Computed values

r²SCAN predicts that La2NiRh4As3 (P-4m2) has a magnetization M of 0.1 μB per atom. r²SCAN predicts that Pd12Cu3Ag (P4/mmm) has a CIE L* of 85, a CIELAB a* of 1, a b* value of 2 and a metric chroma C*ab of 2. r²SCAN gives DyMgIn (P-62m) an electron-phonon resistivity at 300 K of 36 μΩ cm. r2SCAN+D3(BJ) predicts that a 2D slab of MgWO4 (C2/c) (N = 2 layers) has a cleavage energy of 0.4 J/m^2. HSE06 + spin-orbit coupling gives Ba3BN3 (P4/mmm) an intrinsic Seebeck coefficient along the a axis at 900 K of -230 uV/K and a thermoelectric power of the undoped crystal parallel to the c axis at 900 K of -620 uV/K. r²SCAN gives MnScAlS4 (Imma) (at 300 K) a median heat-carrier MFP of 130 nm, a median phonon group velocity (heat-carrying modes) of 3.3 km/s and a median phonon lifetime (heat-carrying modes) of 27 ps. r²SCAN predicts that cubic BaPbO3 has a second-order elastic constant C11 of 235 GPa, a second-order elastic constant C12 of 63.8 GPa and a second-order elastic constant C44 of 63.3 GPa. r²SCAN gives Cu2AgAu2Al2 (C2/m) a CIE L* of 84, a CIELAB a* of 3, a b* value of 5 and a metric chroma C*ab of 5.